{"compound": "ScSnO2F", "space_group": "P4mm, no. 99", "method": "r²SCAN", "electron Frohlich coupling": 1.81, "electron polaron binding [meV]": 103, "electron polaron mass [m_e]": 0.53, "hole Frohlich coupling": 4.03, "hole polaron binding [meV]": 236, "mean longitudinal polar phonon [meV]": 55}
{"compound": "tetracalcium phosphate (Ca4O(PO4)2)", "method": "r²SCAN", "electron Frohlich coupling": 3.31, "electron polaron binding [meV]": 183, "electron polaron mass [m_e]": 1.1, "mean longitudinal polar phonon [meV]": 53}
{"compound": "YNbIr2Sb2", "space_group": "Pmn2_1, no. 31", "method": "r²SCAN", "electron Frohlich coupling": 0.365, "electron polaron binding [meV]": 8.7, "electron polaron mass [m_e]": 0.76, "hole Frohlich coupling": 0.389, "hole polaron binding [meV]": 9.1, "hole polaron mass [m_e]": 0.68}
{"compound": "CaMg(PO4)F", "space_group": "C2/c", "method": "r²SCAN", "electron Frohlich coupling": 3.67, "electron polaron binding [meV]": 200, "electron polaron mass [m_e]": 1.2, "mean longitudinal polar phonon [meV]": 51}
{"compound": "KLiN2H4S2O6", "space_group": "P2_1, no. 4", "method": "r²SCAN", "electron Frohlich coupling": 3.51, "electron polaron binding [meV]": 163, "electron polaron mass [m_e]": 1.2, "hole Frohlich coupling": 14.1, "mean longitudinal polar phonon [meV]": 44}
{"compound": "SrZnPF", "space_group": "P4/nmm", "method": "r²SCAN", "electron Frohlich coupling": 1.09, "electron polaron binding [meV]": 43, "electron polaron mass [m_e]": 0.33, "mean longitudinal polar phonon [meV]": 39}
{"compound": "beta-TaON", "space_group": "P2_1/c, no. 14", "method": "r²SCAN", "electron Frohlich coupling": 1.07, "electron polaron binding [meV]": 93, "electron polaron mass [m_e]": 1.1, "hole Frohlich coupling": 1.49, "hole polaron binding [meV]": 130}
{"compound": "Ca2BN2H", "space_group": "Pnma, no. 62", "method": "r²SCAN", "electron Frohlich coupling": 2.71, "electron polaron binding [meV]": 196, "electron polaron mass [m_e]": 2.4, "hole Frohlich coupling": 2.64, "hole polaron binding [meV]": 191, "hole polaron mass [m_e]": 2.2}
{"compound": "Y3SbO7", "space_group": "Cmcm, no. 63", "method": "r²SCAN", "electron Frohlich coupling": 2.62, "electron polaron binding [meV]": 153, "electron polaron mass [m_e]": 0.98, "hole Frohlich coupling": 4.37, "hole polaron binding [meV]": 268, "mean longitudinal polar phonon [meV]": 56}
{"compound": "hexahydroborite (Ca[B(OH)4]2·2H2O)", "method": "r2SCAN+rVV10 and r2SCAN", "electron Frohlich coupling": 2.35, "electron polaron binding [meV]": 192, "electron polaron mass [m_e]": 0.87, "hole Frohlich coupling": 6.46, "mean longitudinal polar phonon [meV]": 79}
{"compound": "monoclinic SrAl2Si2O8", "space_group": "C2/c, no. 15", "method": "r²SCAN", "electron Frohlich coupling": 3.24, "electron polaron binding [meV]": 170, "electron polaron mass [m_e]": 0.94, "mean longitudinal polar phonon [meV]": 50}
{"compound": "CaH2P4O12", "space_group": "P2_1/c, no. 14", "method": "r²SCAN", "electron Frohlich coupling": 2.49, "electron polaron binding [meV]": 198, "electron polaron mass [m_e]": 0.91, "mean longitudinal polar phonon [meV]": 77}
{"compound": "Bi(HSeO3)(SeO3)", "space_group": "Cc", "method": "r2SCAN+rVV10 and r2SCAN", "electron Frohlich coupling": 3.51, "electron polaron binding [meV]": 158, "electron polaron mass [m_e]": 2.1, "mean longitudinal polar phonon [meV]": 43}
{"compound": "Ca3Mg2Cu2Sb4", "space_group": "P-3m1, no. 164", "method": "r2SCAN+rVV10 and r2SCAN", "electron Frohlich coupling": 0.547, "electron polaron binding [meV]": 13, "electron polaron mass [m_e]": 0.39, "hole Frohlich coupling": 0.381, "hole polaron binding [meV]": 8.8, "hole polaron mass [m_e]": 0.22}
{"compound": "Dy3CuGeS7", "space_group": "P6_3, no. 173", "method": "r²SCAN", "electron Frohlich coupling": 1.35, "electron polaron binding [meV]": 43, "electron polaron mass [m_e]": 0.91, "hole Frohlich coupling": 1.67, "hole polaron binding [meV]": 52, "hole polaron mass [m_e]": 1.4}
{"compound": "Li5NBr2", "space_group": "Immm, no. 71", "method": "r²SCAN", "electron Frohlich coupling": 1.85, "electron polaron binding [meV]": 78, "electron polaron mass [m_e]": 0.53, "hole Frohlich coupling": 9.04, "mean longitudinal polar phonon [meV]": 41}
{"compound": "MgV2O6", "space_group": "C2/m, no. 12", "method": "r²SCAN", "electron Frohlich coupling": 4.51, "electron polaron binding [meV]": 355, "hole Frohlich coupling": 4.88, "hole polaron binding [meV]": 389, "mean longitudinal polar phonon [meV]": 75}
{"compound": "Ag3GeF7", "space_group": "Cm, no. 8", "method": "r²SCAN", "electron Frohlich coupling": 4.68, "electron polaron binding [meV]": 126, "electron polaron mass [m_e]": 1.9, "mean longitudinal polar phonon [meV]": 25}
{"compound": "K3P", "space_group": "P6_3/mmc, no. 194", "method": "r2SCAN+rVV10 and r2SCAN", "electron Frohlich coupling": 0.955, "electron polaron binding [meV]": 21, "electron polaron mass [m_e]": 0.22, "mean longitudinal polar phonon [meV]": 21}
{"compound": "ε-GaTe", "space_group": "P-6m2, no. 187", "method": "r2SCAN+rVV10 and r2SCAN", "electron Frohlich coupling": 0.275, "electron polaron binding [meV]": 6.7, "electron polaron mass [m_e]": 0.38, "hole Frohlich coupling": 0.272, "hole polaron binding [meV]": 6.7, "hole polaron mass [m_e]": 0.26}
{"compound": "YScO2(O2)", "space_group": "Cm, no. 8", "method": "r²SCAN", "electron Frohlich coupling": 3.48, "electron polaron binding [meV]": 262, "hole Frohlich coupling": 3.34, "hole polaron binding [meV]": 250, "hole polaron mass [m_e]": 4.7, "mean longitudinal polar phonon [meV]": 71}
{"compound": "BiAlO4", "space_group": "Cmmm, no. 65", "method": "r²SCAN", "electron Frohlich coupling": 0.678, "electron polaron binding [meV]": 49, "electron polaron mass [m_e]": 0.20, "hole Frohlich coupling": 1.95, "hole polaron binding [meV]": 142, "hole polaron mass [m_e]": 2.1}
{"compound": "CsKNi(CN)4", "space_group": "C2/c, no. 15", "method": "r²SCAN", "electron Frohlich coupling": 11.2, "hole Frohlich coupling": 27.5, "mean longitudinal polar phonon [meV]": 18}
{"compound": "MgZnIn2F6", "space_group": "Fm-3m, no. 225", "method": "r²SCAN", "electron Frohlich coupling": 3.70, "electron polaron binding [meV]": 140, "electron polaron mass [m_e]": 1.2, "hole Frohlich coupling": 6.80, "mean longitudinal polar phonon [meV]": 36}